First-principles data

[r²SCAN] TiRhPdZn in F-43m: atomic volume = 14.3 Å3/atom
[r²SCAN] HfTi2Al in Cmcm: nearest-neighbour Ti–Ti distance = 2.77 Å, nearest-neighbour Ti–Al distance = 2.88 Å, nearest-neighbour Hf–Al distance = 2.92 Å
[r2SCAN + spin-orbit coupling] ordered Hf0.5Ti0.5Mn in P4/mmm: orbital moment μL of Ti for spins parallel to the c axis = -0.001 μB, orbital moment μL of Mn for spins parallel to the c axis = -0.033 μB, μ_orb of Mn (spins ∥ a) = -0.017 μB
[r2SCAN+rVV10] Ba6RhN2 in C2/m: total magnetic moment per atom = 0.05 Bohr magnetons per atom
[r²SCAN] Ta8Fe in I4/mmm (remark: metallic, and in good metals electrons carry most of the heat): bulk modulus divided by modulus of rigidity = 3.77, longitudinal sound velocity = 4.04 km/s, transverse speed of sound = 1.79 km/s, average sound velocity = 2.02 km/s, Debye temperature TD = 232 K, minimum lattice thermal conductivity = 0.63 W/mK
[r2SCAN + spin-orbit coupling] VNi6Zn in P4/mmm: magnetic polarization J (spin only) = 0.07 T
[a learned potential, on a structure that the potential relaxed and DFT didn't] LiAl4S7 in P3m1: volume after relaxation with a machine-learning interatomic potential instead of DFT = 19.53 Å3/atom, E_f (MLIP energy and geometry, not DFT-relaxed) = -1.178 eV per atom, MLP-predicted formation energy with respect to competing phases for a structure relaxed by the MLP only, without DFT = 160 meV per atom
[r2SCAN+rVV10 with HSE06 band edges] zirconium molybdate (ZrMo2O8) in C2/m, C on the O site, site 8j at 0.11 0.24 0.82, in the growth that favours it most: formation energy (charge +4, Fermi level at VBM) = -5.41 eV, formation energy (charge +3, Fermi level at VBM) = -1.97 eV, formation energy (charge +1, Fermi level at VBM) = 2.90 eV, formation energy (charge 0, Fermi level at VBM) = 5.77 eV
[r²SCAN] Ca2Pd4Ga3Sn in P-4m2, 119Sn nuclear gamma resonance (NGR) spectrum: Sn Mössbauer isomer shift with respect to CaSnO3 or SnO2 = 1.76 mm/s, quadrupole splitting ΔEQ of Sn = 0.93 mm/s, EFG Vzz (Sn) = -11.2 ×10²¹ V/m², Sn-site field-gradient asymmetry parameter = 0.00
[r2SCAN with HSE06 band edges] YInF6 in Fm-3m, Mg on the Y site, in the growth that favours it most (remark: further charges may be stable): formation energy (charge +1, Fermi level at VBM) = 1.45 eV, formation energy (charge 0, Fermi level at VBM) = 0.97 eV, formation energy (charge -1, Fermi level at VBM) = 4.21 eV
[DD-r2SCANH] SrHOI in P6_3mc: theoretical Eg^dir = 5.945 eV
[r2SCAN + spin-orbit coupling] LaCuON in P4/nmm: orbital moment μL of Cu for spins parallel to the c axis = 0.056 μB, μ_orb of Cu (spins ∥ a) = 0.018 μB, μ_orb of N (spins ∥ a) = -0.001 μB
[r²SCAN] tristrontium magnesium disilicate (Sr3MgSi2O8) in C2/c, at 600 K: lattice thermal conductivity along the a axis = 1.5 W/mK, phonon thermal conductivity along b = 1.3 W/mK, lattice thermal conductivity along the c axis = 1.4 W/mK
[GW (G0W0 from HSE06)] HfPtS2Se2 in P-3m1, neutral Hf on the Pt site, 24-atom cell: theoretical max. energy gap near EF = 1.167 eV, theoretical electronic gap between occupied and empty levels = 1.167 eV
[HSE] Ca3AlN3 in Cmcm: theoretical Eg^dir = 1.311 eV
[r²SCAN] Sc2PtZn in Fm-3m: formation energy from the elements = -0.89 eV per atom
[r²SCAN] K3PbIrO6 in R-3c: Néel transition temperature = 64 K, mean-field critical temperature = 175 K, paramagnetic Curie temperature θp = -173 K, energy width of the spin-wave spectrum = 48 meV, spin-wave velocity along the fastest direction = 41 km/s, smallest spin wave velocity = 8.3 km/s
[r2SCAN+U+rVV10] TlPbVCl6 in P312: nearest-neighbour V–Cl distance = 2.40 Å, nearest-neighbour Pb–Cl distance = 2.87 Å, nearest-neighbour Tl–Cl distance = 3.14 Å
[HSE] Sr2PdAs3 in Fmmm: theoretical energy band gap = 0.00 eV
[r²SCAN] CaZnH4 in Cmcm: me* (DOS) = 0.95 m0, effective conduction band density of states (300 K) = 2.3e+19 cm⁻³, energy difference between the first and second conduction bands = 0.25 eV, effective mass of holes = 0.80 m0, effective hole mass for density of states calculations = 0.98 m0, effective DOS Nv (T = 300 K) = 2.4e+19 cm⁻³
[r²SCAN] Rb5SiO4(OH) in C2/m: mh at 3° to the (100) plane normal = 9.2 m0, hole effective mass along [010] = 30 m0, hole effective mass at 3 degrees from the crystallographic c direction = 31 m0
[r2SCAN + spin-orbit coupling] stannous sulfate (SnSO4) in Pnma, holes: thermopower S with 1e+18 carriers/cm³ at room temperature = 638 uV/K, thermopower S with 1e+19 carriers/cm³ at room temperature = 440 uV/K, thermopower S with 1e+20 carriers/cm³ at room temperature = 246 uV/K, thermopower S with 1e+21 carriers/cm³ at room temperature = 85 uV/K
[r²SCAN] IGZO (InGaZnO4) in P2/m, N on the O site, an ordered alloy: metastable (3+/2+) charge transition level above the VBM = 0.13 eV
[r2SCAN with HSE06 band edges] calcium stannate (CaSnO3) in Pnma, Sn vacancy, in the growth that favours it most: midgap formation energy = 7.02 eV